Calculated properties

We ran r2SCAN+U+rVV10 on Cs2KCoCl6 [#71] and found that its isochoric heat capacity (50 K) is 117 J/(mol K), its isochoric heat capacity (100 K) is 184 J/(mol K), its isochoric heat capacity (200 K) is 227 J/(mol K), its isochoric heat capacity (298 K) is 239 J/(mol K), its isochoric heat capacity (600 K) is 247 J/(mol K) and its isochoric heat capacity (1000 K) is 248 J/(mol K).